Computed values

Al6Cu3IrRu4 (#38); PET-MAD-S 1.6 (machine-learned potential); unit-cell volume: 367.4 Å³; number of atoms in the cell: 28
Li3O2Zr6 (#164); DFT-r2SCAN; unit cell volume: 206.7 Å³; number of atoms in the cell: 11
Ga4PtSr2Zn3 (#115); DFT-HSE06; cell volume V (10 atoms): 205.8 Å³
La3O (#182); optPBE-vdW; cell volume V (Z = 2): 224.4 Å³
LuNbO4 (#12); DFT-r2SCAN; conventional cell volume: 354.8 Å³; number of formula units Z: 4; volume per atom: 14.78 Å³
MoZr2 (#63); DFT-r2SCAN; unit cell volume (12 atoms): 244.2 Å³
AlS3SeW (#38); SevenNet-l3i5 (machine-learned potential); unit cell volume (Z = 2): 243.3 Å³
Al2Cu5Ni (#224); DFT-PBE; conventional cell volume (Z = 2): 197.1 Å³